Simulation summary

| formula | symmetry | case | functional | remark | result |
|---|---|---|---|---|---|
| La₂Nb₂O₅Se₂ | I4/mmm | - | r2SCAN | - | atomic volume 18.0 Å³/atom |
| Fe₁₇V₂O₄(PO₄)₁₁ | P1 | - | r²SCAN+U | - | rigidity modulus 42 GPa; E-modulus 110 GPa |
| Tl₄YNp₃S₈ | R3̄m | - | r²SCAN+rVV10 | - | ab-plane hole mass 0.85 m_e |
| Hf₂Fe₃Si | P6₃/mmc | - | r2SCAN | - | maximum ρλ over the transport axes 33.0 ×10⁻¹⁶ Ω m²; transport spin polarisation 33 % |
| Y₂NiSi₂ | C2/m | - | r2SCAN | - | rigidity modulus 68.4 GPa; E-modulus 168 GPa; Poisson's ratio 0.23; crystallographic density Dx 5.14 g/cm3; bulk modulus 103 GPa; universal anisotropy index (5G_V/GR + KV/KR − 6) 0.13 |
| Ca2HfFeO6 | Fm-3m | on the lattice of Ba2HfFeO6 | PBEsol | - | density of states within about 0.2 eV of the Fermi energy 0.393 states/eV per atom; spin polarisation of the electronic states near the Fermi level -99.95 %; max. atomic spin moment ms 1.691 μ_B |
| ZrCuSiAs-type LaZnAsO | - | electron carriers | HSE06 + SOC | - | S (300 K, doping 1e+18 cm⁻³) -343 uV/K; S (300 K, doping 1e+19 cm⁻³) -159 uV/K; S (300 K, doping 1e+20 cm⁻³) -50 uV/K |
| ZrTaNb₆ | Amm2 | - | PBEsol | - | atomic volume 18.0 Å³/atom |
| Lu₂CoGa₃ | P3̄m1 | - | r2SCAN | - | 5d-projected electron count per Lu site in the occupied bands 2.2; lutetium 5d band centre (filled states only, Fermi level at zero) -2.75 eV; 4f-projected electron count per Lu site in the occupied bands 14; lutetium 4f band centre (filled states only, Fermi level at zero) -4.99 eV; 3d-projected electron count per Co site in the occupied bands 7.8; cobalt 3d band centre (filled states only, Fermi level at zero) -2.05 eV |
| MnSbO₄ | Cmmm | - | r²SCAN+U shifted to the HSE06 gap | - | energy at which direct absorption first reaches 1 per micrometre 3.50 eV; theoretical absorption onset energy minus bandgap 0.08 eV; energy at which direct absorption first reaches 10 per micrometre 4.91 eV; linear absorption coefficient (direct transitions, 589 nm) 0.00 per μm; photovoltaic efficiency limit of a 0.5 μm film from direct optical transitions 1.2 % |
| Ba₅Au₄ | P2₁/c | - | r2SCAN | - | ΔEf -0.71 eV/atom |
| Ga₄S₃Te₃ | Cm | two-dimensional structure, 1L | rVV10 | doubtful | vacuum work function 4.98 eV |